crystal & space group & theory & result \\
\hline
MgAs2 & P21/m & PBEsol & volume of the conventional unit cell 128.3 Å³; number of atoms in the cell 6 \\
PbHg3Se2Te2 & Pm & PBE & unit cell volume 573.7 Å³; number of formula units Z 2 \\
monoclinic K$_2$InGaSn$_4$ & P2$_1$, monoclinic & r2SCAN+rVV10 & unit cell volume 479.4 Å³; number of atoms in the cell 16 \\
tetragonal NbMo$_2$ & I4/mmm, tetragonal & r2SCAN & volume of the unit cell (Z = 2) 98.22 Å³; volume per atom 16.37 Å³ \\
cubic CoPt$_3$Si$_8$ & Pm$\bar{3}$m, cubic & vdW-DF2 & unit-cell volume 203.2 Å³; number of atoms in the cell 12 \\
Mn4Ga3Ge & P4/mmm & r2SCAN & cell volume (Z = 1) 113.5 Å³ \\
orthorhombic K$_2$Au$_2$ZrTe$_4$ & C222, orthorhombic & SCAN+rVV10 & cell volume (18 atoms) 563.2 Å³; volume per atom 31.29 Å³ \\
Pb3SeSTe & C2/c & r2SCAN & unit cell volume 728.7 Å³; number of atoms in the cell 24; volume per atom 30.36 Å³ \\